DFT results

Formula	Symmetry	Case	Method	Remark	Substitution energy E_sub [eV]
Rh2UGe2	Cmme	Sn_Ge (5-fold site), 1 out of 12	PET-OMat-S (machine-learned potential)	not the ground state	0.86
Y5Si3	Fmmm	Ga_Si (10-fold site), 1 out of 12	PET-OMAD-S (machine-learned potential)	-	0.36
CaTi2O4	Cmcm	Ba substituting for Ca, 1 in 6	PET-OMat-S (machine-learned potential)	-	2.10
Ni7Mn	Fm-3m	Fe_Mn, 1 out of 4	GGA-PBEsol	-	0.01